DFT (r2SCAN) run on KAuSe2 in P4/mbm finished: unit cell volume (Z = 2) = 223.4 Å³
SCAN+rVV10 run on V2CoNi2Si4 in P3m1 finished: unit cell volume = 118.5 Å³, number of atoms in the cell = 9